Simulation summary

compound & space group & system & theory & remark & result & experiment \\
\hline
Tl3BiSn2Te6 & C2/m & - & r2SCAN+rVV10 & - & plasma frequency 2.46 eV; rms Fermi velocity 3.82 ×10⁵ m/s; resistivity times mean free path 33.1 ×10⁻¹⁶ Ω m²; lowest plasma frequency 2.35 eV; highest plasma frequency 2.66 eV; resistivity times mean free path along best axis 29.9 ×10⁻¹⁶ Ω m² & - \\
body-centered cubic Nd & - & - & r²SCAN & - & states at the Fermi level per eV per atom of its element (Nd 5d) 1.42 & - \\
alpha-Zn3P2 & - & - & GGA-PBEsol & doubtful: the gap is so narrow that the bands may be inverted & mean electron mass 0.15 electron masses & - \\
K4Mg3F10 & I4/mmm & - & r²SCAN & - & hole mass (in the ab plane) 8.2 m_e; hole mass (along c) 9.7 m_e & - \\
K2UPuN4 & P2/m & - & HSE & - & theoretical band gap 1.82 eV & - \\
NbCoB & P-62m & - & r²SCAN & - & mean Bader basin volume (Nb) 11.9 Å³; mean Bader basin volume (Co) 10.9 Å³; mean Bader basin volume (B) 10.1 Å³ & - \\
CdHgZn3Se5 & Imm2 & +1% biaxial strain in the (001) plane & GGA-PBEsol & - & mean electron mass 0.05 electron masses & - \\
BaSrTa2O7 & Immm & - & r2SCAN, from the elastic constants & - & longitudinal sound speed of a polycrystal 5.64 km/s; shear sound speed of a polycrystal 3.22 km/s; Debye temperature from the elastic constants 428 K & - \\
CsKHgGeTe4 & C2/c & temperature: 300 & Boltzmann equation in PET-MAD, on a structure that the potential relaxed and DFT didn't & - & mean width of the phonons, as a share of their frequency, at 300 K by the Boltzmann equation in a learned potential 8.20 % & - \\
spinel CuIn5S8 & - & bands: hse06, direction: fastest, kelvin: 300, field: 100, length: 50, mass: 0.19, screening: 0.084 & ensemble Monte Carlo (on r2SCAN's valleys corrected by HSE06, with an input set by hand) & with an input chosen by hand & maximum drift velocity of electrons 1.54 10⁷ cm/s; field at which electrons reach 90% of their maximum velocity 73 kV/cm; field at the electrons' peak velocity 100 kV/cm; fall of the electrons' velocity between the field of its maximum and twice that field 26 %; drift velocity of electrons at 100 kV/cm 1.54 10⁷ cm/s; mean energy of electrons at 100 kV/cm 0.260 eV & - \\
YTaPd6 & P4/mmm & - & r²SCAN & - & resistivity times mean free path along worst axis 65.5 ×10⁻¹⁶ Ω m² & - \\
Hf2BBi & P6_3/mmc & - & r²SCAN & - & resistivity times mean free path along worst axis 16.3 ×10⁻¹⁶ Ω m² & - \\
Na2SrSeS & P-3m1 & 4 + 4 superlattice & HSE & - & hole mass (harmonic mean over directions) 0.835 m_e & - \\
RaSrHfSnO6 & F-43m & - & r²SCAN & - & mean electron mass 0.36 electron masses & - \\
pyrochlore Gd2Ti2O7 & - & - & HSE & - & theoretical band gap 4.42 eV & band gap 3.5 eV (cubic pyrochlore) \\
Zr3TiO8 & P-43m & +2.4% biaxial strain in the (001) plane & HSE & - & theoretical band gap 5.05 eV & - \\